Calculated properties

compound, space group, system, method, result
magnesium metasilicate orthopyroxene, -, at T = 600 K, DFT (r2SCAN), 100 × F_cubic/F_harmonic at classical thermal displacements 18; Γ_4ph as a percentage of Γ_total for heat-carrying phonons 14; tunnelling contribution as a percentage of thermal conductivity 33
Ba3AsBr3, No. 221, -, DFT (r2SCAN), frequency of the lowest Γ-point optical mode (negative values denote imaginary frequencies) 27.85 cm^-1; linear birefringence (e-ray index minus o-ray index) 0.000
C10H10N4, No. 2, -, r2SCAN+rVV10, C–H nearest-neighbor distance 1.09 Å; C–N nearest-neighbor distance 1.33 Å
WRuO5, No. 51, -, mBEEF, density of states within about 0.4 eV of the Fermi energy 0.247 states/eV per atom
AmLi2SiO4, No. 121, -, hybrid DFT (HSE06), calculated smallest direct gap 2.25 eV
Zn2Ag2Sr, No. 139, -, DFT (r2SCAN), resistivity–mean free path product along the worst axis 17.6 ×10⁻¹⁶ Ω m²
(010) ReUB4 surface, No. 65, film thickness 13.9 Å, r2SCAN+SOC, density of states within about 0.2 eV of the Fermi energy 0.712 states/eV per atom
KMoO6As, No. 62, -, DFT (r2SCAN), conduction-band effective mass 3.00 m_0